Computed values

1. ordered CdSi0.5Ge0.5P1.5Sb0.5 (space group P1): GGA-PBEsol average electron effective mass 0.10 m_0
2. BaInGaF6 (barium indium gallium fluoride) (space group P3m1), silicon substituting for gallium: r²SCAN with HSE06 band edges number of singly occupied orbitals in the +1 charge state 0.00, number of singly occupied orbitals in the 0 charge state 1, number of singly occupied orbitals in the -1 charge state 0.00
3. SrCa2SnH2 (strontium calcium tin hydride) (space group Cmcm): r²SCAN ΔE_hull 18 meV per atom, cohesive energy of the solid 3.04 eV per atom, density 3.40 g cm⁻³, formation energy with SOC -0.724 eV per atom
4. AlCr4Se8 (space group F-43m): r²SCAN magnetic moment 0.85 μ_B/atom
5. Y12Co6Sb (yttrium cobalt antimonide) (space group Im-3), 121Sb Mössbauer parameters: r²SCAN isomeric shift of Sb referred to InSb 1.56 mm/s, Sb quadrupole coupling constant 0.00 mm/s
6. Al2Cu2Pd2TiMg (space group P-4m2): r²SCAN reflectance at 450 nm 54 %, reflectance at 550 nm 48 %, reflectance at 633 nm 48 %, reflectance at 650 nm 48 %
7. hexagonal Nb3Te4(10-10) on an orthorhombic ScAlO3(001) substrate: r²SCAN+rVV10 with HSE06 band edges (remark: this method failed a lab check: a barrier's change between two metals on one substrate) Schottky barrier to the conduction band 1.92 eV, Schottky barrier to the valence band 4.61 eV
8. Hf4GaPN2 (space group P-6m2): r²SCAN average partial charge on hafnium by Bader partitioning 1.70 e, average partial charge on gallium by Bader partitioning -1.16 e, average partial charge on phosphorus by Bader partitioning -1.65 e, average partial charge on nitrogen by Bader partitioning -2.00 e
9. MgRh2Zn3 (space group P21/m): r²SCAN rhodium 4d density of states at the Fermi energy per eV per rhodium atom 0.52, zinc 3d density of states at the Fermi energy per eV per zinc atom 0.013
10. brannerite-type magnesium metavanadate (space group C2/m): r²SCAN highest polar LO phonon frequency 1014 cm⁻¹
11. (011)-oriented CrBaP2O7 surface (space group P-1), O-terminated, with O and Ba beneath, from the bulk band edges: r²SCAN+U surface ionization potential 4.50 eV
12. LaRh5P2 (lanthanum rhodium phosphide) (space group Immm): r²SCAN nearest-neighbour Rh–P distance 2.26 Å, nearest-neighbour La–Rh distance 3.17 Å